Y2(CN2)3 (C2/m)
functional: r2SCAN
electronic permittivity by r2SCAN: 4.21

PbHg3Ti4O12 (Im-3)
functional: r2SCAN
electronic permittivity by r2SCAN: 7.80

Se1 Te1 Zn2 (R3m, rhombohedral)
functional: r2SCAN
electronic permittivity by r2SCAN: 7.22

anatase hafnia
functional: r2SCAN
electronic permittivity by r2SCAN: 3.87
experiment: HfO2 (phase not stated): electronic permittivity 4 (from refractive index squared)